[DFT (r2SCAN)] La3Rh9B2As [#164]: Drude plasma frequency = 2.61 eV, rms Fermi velocity ⟨v_F²⟩^(1/2) = 3.01 ×10⁵ m/s, interconnect figure of merit ρλ = 29.3 ×10⁻¹⁶ Ω m², ω_p,min = 2.41 eV, plasma frequency along the direction where it is highest = 2.71 eV, resistivity scaling figure of merit ρλ for the best axis = 28.7 ×10⁻¹⁶ Ω m²
[r2SCAN+rVV10] CaScTe2 [#166]: Drude plasma frequency = 3.52 eV, rms Fermi velocity ⟨v_F²⟩^(1/2) = 4.85 ×10⁵ m/s, interconnect figure of merit ρλ = 20.1 ×10⁻¹⁶ Ω m², ω_p,min = 2.82 eV, plasma frequency along the direction where it is highest = 3.82 eV, resistivity scaling figure of merit ρλ for the best axis = 17.1 ×10⁻¹⁶ Ω m²
[r2SCAN+U] Ni2PtUO8 [Cmmm]: Drude plasma frequency = 1.58 eV, rms Fermi velocity ⟨v_F²⟩^(1/2) = 2.69 ×10⁵ m/s, interconnect figure of merit ρλ = 55.2 ×10⁻¹⁶ Ω m², ω_p,min = 1.27 eV, plasma frequency along the direction where it is highest = 1.92 eV, resistivity scaling figure of merit ρλ for the best axis = 38.4 ×10⁻¹⁶ Ω m²
[DFT (r2SCAN)] Sr8CoMn2N8 [#12]: Drude plasma frequency = 1.01 eV, rms Fermi velocity ⟨v_F²⟩^(1/2) = 1.78 ×10⁵ m/s, interconnect figure of merit ρλ = 92.2 ×10⁻¹⁶ Ω m², ω_p,min = 0.12 eV, plasma frequency along the direction where it is highest = 1.71 eV, resistivity scaling figure of merit ρλ for the best axis = 32.5 ×10⁻¹⁶ Ω m²
[DFT (r2SCAN)] SrAu4Ga8Si [P4mm]: Drude plasma frequency = 5.09 eV, rms Fermi velocity ⟨v_F²⟩^(1/2) = 7.69 ×10⁵ m/s, interconnect figure of merit ρλ = 15.7 ×10⁻¹⁶ Ω m², ω_p,min = 3.00 eV, plasma frequency along the direction where it is highest = 5.86 eV, resistivity scaling figure of merit ρλ for the best axis = 12.2 ×10⁻¹⁶ Ω m²
[r2SCAN+U] Ac3Ni2MnO9 [#164]: Drude plasma frequency = 1.37 eV, rms Fermi velocity ⟨v_F²⟩^(1/2) = 3.72 ×10⁵ m/s, interconnect figure of merit ρλ = 105 ×10⁻¹⁶ Ω m², ω_p,min = 1.21 eV, plasma frequency along the direction where it is highest = 1.45 eV, resistivity scaling figure of merit ρλ for the best axis = 98.0 ×10⁻¹⁶ Ω m²
[DFT (r2SCAN)] MgTi5In2 [#38]: Drude plasma frequency = 1.93 eV, rms Fermi velocity ⟨v_F²⟩^(1/2) = 2.54 ×10⁵ m/s, interconnect figure of merit ρλ = 36.8 ×10⁻¹⁶ Ω m², ω_p,min = 1.55 eV, plasma frequency along the direction where it is highest = 2.34 eV, resistivity scaling figure of merit ρλ for the best axis = 25.3 ×10⁻¹⁶ Ω m²
[DFT (r2SCAN)] Mo2CoNi6 [#12]: Drude plasma frequency = 2.32 eV, rms Fermi velocity ⟨v_F²⟩^(1/2) = 1.54 ×10⁵ m/s, interconnect figure of merit ρλ = 15.6 ×10⁻¹⁶ Ω m², ω_p,min = 2.02 eV, plasma frequency along the direction where it is highest = 2.51 eV, resistivity scaling figure of merit ρλ for the best axis = 14.1 ×10⁻¹⁶ Ω m²
[DFT (r2SCAN)] HfPt3Al [C2/m]: Drude plasma frequency = 3.76 eV, rms Fermi velocity ⟨v_F²⟩^(1/2) = 5.35 ×10⁵ m/s, interconnect figure of merit ρλ = 19.9 ×10⁻¹⁶ Ω m², ω_p,min = 2.97 eV, plasma frequency along the direction where it is highest = 4.32 eV, resistivity scaling figure of merit ρλ for the best axis = 15.9 ×10⁻¹⁶ Ω m²
[DFT (r2SCAN)] La5Cu4As4O4Cl2 [I4/mmm]: Drude plasma frequency = 2.07 eV, rms Fermi velocity ⟨v_F²⟩^(1/2) = 4.70 ×10⁵ m/s, interconnect figure of merit ρλ = 57.5 ×10⁻¹⁶ Ω m², ω_p,min = 0.02 eV, plasma frequency along the direction where it is highest = 2.54 eV, resistivity scaling figure of merit ρλ for the best axis = 38.3 ×10⁻¹⁶ Ω m²
[DFT (r2SCAN)] Zr2Nb [#12]: Drude plasma frequency = 4.00 eV, rms Fermi velocity ⟨v_F²⟩^(1/2) = 3.22 ×10⁵ m/s, interconnect figure of merit ρλ = 10.9 ×10⁻¹⁶ Ω m², ω_p,min = 3.59 eV, plasma frequency along the direction where it is highest = 4.40 eV, resistivity scaling figure of merit ρλ for the best axis = 9.09 ×10⁻¹⁶ Ω m²
[DFT (r2SCAN)] Cr2CoIr [#123]: Drude plasma frequency = 5.47 eV, rms Fermi velocity ⟨v_F²⟩^(1/2) = 3.83 ×10⁵ m/s, interconnect figure of merit ρλ = 6.96 ×10⁻¹⁶ Ω m², ω_p,min = 5.45 eV, plasma frequency along the direction where it is highest = 5.48 eV, resistivity scaling figure of merit ρλ for the best axis = 6.90 ×10⁻¹⁶ Ω m²
[DFT (r2SCAN)] Hf4InSiC2 [P-6m2]: Drude plasma frequency = 3.96 eV, rms Fermi velocity ⟨v_F²⟩^(1/2) = 5.49 ×10⁵ m/s, interconnect figure of merit ρλ = 17.9 ×10⁻¹⁶ Ω m², ω_p,min = 3.09 eV, plasma frequency along the direction where it is highest = 4.34 eV, resistivity scaling figure of merit ρλ for the best axis = 15.6 ×10⁻¹⁶ Ω m²
[DFT (r2SCAN)] Ca5Si3 [#140]: Drude plasma frequency = 0.83 eV, rms Fermi velocity ⟨v_F²⟩^(1/2) = 1.78 ×10⁵ m/s, interconnect figure of merit ρλ = 159 ×10⁻¹⁶ Ω m², ω_p,min = 0.76 eV, plasma frequency along the direction where it is highest = 0.87 eV, resistivity scaling figure of merit ρλ for the best axis = 158 ×10⁻¹⁶ Ω m²
[DFT (r2SCAN)] Ca2Ir2ZnIn3 [#8]: Drude plasma frequency = 4.22 eV, rms Fermi velocity ⟨v_F²⟩^(1/2) = 5.52 ×10⁵ m/s, interconnect figure of merit ρλ = 16.7 ×10⁻¹⁶ Ω m², ω_p,min = 2.26 eV, plasma frequency along the direction where it is highest = 4.99 eV, resistivity scaling figure of merit ρλ for the best axis = 11.5 ×10⁻¹⁶ Ω m²
[r2SCAN+rVV10] Ba4GeSI2 [#10]: Drude plasma frequency = 0.26 eV, rms Fermi velocity ⟨v_F²⟩^(1/2) = 1.73 ×10⁵ m/s, ω_p,min = 0.19 eV, plasma frequency along the direction where it is highest = 0.35 eV, resistivity scaling figure of merit ρλ for the best axis = 805 ×10⁻¹⁶ Ω m²